Task: estimate the r2SCAN meta-GGA result for tetragonal yttrium gallium germanide Y5Ga2Ge [I4/mcm].
Answer: avg. Bader charge (Y) 1.36 e, avg. Bader charge (Ga) -2.10 e and avg. Bader charge (Ge) -2.43 e

Q: What does r2SCAN with HSE06 band edges give for C substituting for P in cubic indium aluminum phosphide In3AlP4 [P-43m]?
A: The (0/−) charge transition level above the VBM is 0.08 eV and the (0/−) charge transition level below the CBM is 1.92 eV.

Q: What does r2SCAN meta-GGA give for tetragonal intermetallic V7Pd [I4/mmm] (remark: metallic, and in good metals electrons carry most of the heat)?
A: The Pugh ratio (K/G) is 3.07, the longitudinal sound velocity vL is 6.36 km s⁻¹, the sound velocity vT (shear mode) is 3.03 km s⁻¹, the average speed of sound is 3.41 km s⁻¹, the Debye temperature θD is 428 K and the theoretical minimum κL is 1.2 W/m-K.

Task: estimate the r2SCAN meta-GGA result for rhombohedral lithium cerium scandium selenide Li4CeSc3Se8 [R-3m].
Answer: n(Ce 5d) per atom summed over filled states 1.9, n(Ce 4f) per atom summed over filled states 1.2, normalized first moment of the occupied Ce 4f projected density of states about the VBM -0.33 eV, n(Sc 3d) per atom summed over filled states 1.6, n(Se 4p) per atom summed over filled states 4.9 and normalized first moment of the occupied Se 4p projected density of states about the VBM -3.41 eV

Task: estimate the r2SCAN shifted to the HSE06 gap result for trigonal barium strontium beryllium oxide Ba3SrBe2O6 [P-3m1].
Answer: direct absorption edge (α = 1 μm⁻¹) 4.34 eV, theoretical absorption onset energy minus bandgap 0.67 eV, direct absorption edge (α = 10 μm⁻¹) 5.50 eV, α_dir(589 nm) 0.00 per μm and ideal solar cell efficiency for a 0.5 μm thick absorber with direct absorption only 0.0 %

Q: What does r2SCAN meta-GGA give for tetragonal calcium thulium manganese carbide CaTm3Mn4C4 [P-4m2]?
A: The volume per atom is 16.1 Å³ per atom.

Q: What does HSE06 hybrid DFT give for monoclinic VAsO2Cl [P21/m]?
A: The highest V on-site moment magnitude within atom-centered spheres is 2.29 μB.

Task: estimate the r2SCAN+U result for Ba2CrNbO6 [P63/mmc].
Answer: total magnetic moment per atom 0.00 μ_B/atom

Q: What does r2SCAN meta-GGA give for orthorhombic strontium rhodium boride SrRh2B2 [Fddd]?
A: The Drude plasma energy is 2.3 eV, the Fermi-surface rms of the electron group velocity is 0.43 ×10⁶ m/s, the total DOS at the Fermi level (both spins) is 0.17 per eV per atom, the electron-phonon coupling parameter λep is 0.20, the transport EPC parameter is 0.20 and the λtr-weighted median phonon energy is 27 meV.

Q: What does r2SCAN+rVV10 with HSE06 band edges give for CaAgAs (0001) (P-62m) on MoTe2 (0001) (P63/mmc)?
A: The valence band offset of CaAgAs with respect to MoTe2 is 1.27 eV.

Q: What does r2SCAN+rVV10 give for CsSmMnSe3 [Cmcm]?
A: The average vibrational frequency of the cesium atoms is 56 1/cm, the average vibrational frequency of the samarium atoms is 105 1/cm, the average vibrational frequency of the manganese atoms is 170 1/cm and the average vibrational frequency of the selenium atoms is 133 1/cm.

Q: What does r2SCAN meta-GGA give for tetragonal intermetallic ReGa3 [P42/mnm]?
A: The volume per atom is 18.4 Å³ per atom.